formula	space group	system	method	remark	result	observed
Ge3Se4	C2/m, No. 12	-	r2SCAN	-	imaginary part of the interband dielectric function at 3 eV 14; imaginary part of the interband dielectric function at 5 eV 10	-
Y6IrS4	Cmcm, No. 63	-	r2SCAN	-	E_f -1.86 eV/atom	-
Hf4Ir3Pd	Pm, No. 6	-	r2SCAN	-	maximum ρλ over the transport axes 18.1 ×10⁻¹⁶ Ω m²	-
rhombohedral MoS2	-	-	rVV10	-	E_f -0.97 eV/atom	MoS2 (P63/mmc): formation enthalpy -276.1 kJ/mol, or -0.9539 eV/atom (single crystal, 298 K)
MgTe	R-3m, No. 166	-	HSE06	-	calculated band-gap energy 2.83 eV	MgTe (phase not stated): band gap 3.5 eV (approximate)
TiNbRu3Ag	Amm2, No. 38	-	MACE-MPA-0 (machine-learned potential)	-	minimum optical phonon frequency ω_min at the Γ point (imaginary modes negative) 84.38 1/cm	-
CuAlGaS3Br	Cm	-	PET-MAD-S 1.6 (machine-learned potential)	-	transverse elastic wave velocity in the polycrystal 2.613 km/s; Debye characteristic temperature from elastic data 311.1 K	-
Ti3Ni4Bi4	I-42m, No. 121	temp. 300 K	r2SCAN	-	frequency at which the normalised accumulated lattice thermal conductivity reaches 50% 44 1/cm; frequency at which the normalised accumulated lattice thermal conductivity reaches 90% 87 1/cm	-
Li2AgPtCl8	P-1	-	r2SCAN	-	largest sphere-integrated spin magnetisation 0.27 Bohr magnetons	-
YNbO4	C2/m, No. 12	-	r2SCAN+D3(BJ)-ATM	doubtful: it includes the strain energy of another functional's geometry	E_f -3.36 eV/atom	-
Ag2SnSe2	R-3m	-	r2SCAN	-	C11 107 GPa; C12 45.1 GPa; C13 44.1 GPa; C33 76.4 GPa; C44 16.3 GPa; C14 -19.6 GPa	-
NaPF6	Fm-3m, No. 225	-	HSE06	-	bulk modulus K at the HSE06 level 23 GPa; shear modulus calculated with the HSE06 hybrid functional 10 GPa; Young's modulus E from the HSE06 hybrid functional 26 GPa	-
NiPtF6	P-31c, No. 163	-	r2SCAN+U	-	hole effective mass in the ab plane 7.0 mₑ; mh* (∥ c) 5.7 mₑ	-
ordered Zr1.5Ti0.5Cu	P4/mmm, No. 123	-	r2SCAN	-	occupation n_4d per Zr atom 3.3; occupied Zr 4d band center relative to the Fermi level -1.76 eV; occupation n_3d per Ti atom 2.8; occupied Ti 3d band center relative to the Fermi level -1.07 eV; occupation n_3d per Cu atom 9.6; occupied Cu 3d band center relative to the Fermi level -3.44 eV	-
NaMgTeI	P3m1, No. 156	-	r2SCAN+rVV10	-	average Na Bader charge 0.86 e; average Mg Bader charge 1.62 e; average Te Bader charge -1.61 e; average I Bader charge -0.86 e	-
Hf3ZrS3Se5	Cm	-	rev-vdW-DF2	-	atomic volume 23.9 A^3/atom	-
CuAu-ordered In0.5Ga0.5P	-	-	HSE06	-	atomic volume 22.9 A^3/atom	-
LaZr2F11	Ibam, No. 72	temp. 300 K	r2SCAN	-	frequency at 50% cumulative lattice thermal conductivity for 100 nm grains 85 1/cm; frequency at 90% cumulative lattice thermal conductivity for 100 nm grains 292 1/cm	-
Bi2MgIrO6	P21/c	-	r2SCAN	-	magnetisation μ0M 0.093 T; spin polarisation at the Fermi level -98 %	-
C13H9Cl2N5OS2	P-1	-	r2SCAN+rVV10	-	closest C–H contact distance 1.08 angstrom; closest C–O contact distance 1.21 angstrom; closest C–N contact distance 1.30 angstrom; C–C nearest-neighbor distance 1.38 angstrom; closest C–Cl contact distance 1.73 angstrom; closest C–S contact distance 1.73 angstrom	-
Mn2PtPdNi2	P4/mmm, No. 123	at 2 GPa	PBEsol+DMFT	-	largest local d moment surviving at long times in the paramagnet 3.679 Bohr magnetons; largest unscreened (instantaneous) d-shell local moment 3.808 Bohr magnetons	-
amorphous Te0.455Se0.235Sb0.18Ga0.13	-	-	HSE06	a learned potential made the glass	calculated band gap (tail states excluded) 1.503 eV	-
Co3In2B2	Cmmm	-	PBEsol	-	bulk modulus K 174 GPa	-
KCr(SO4)2	P-3, No. 147	-	r2SCAN+U	-	calculated direct gap Eg^dir 3.49 eV	-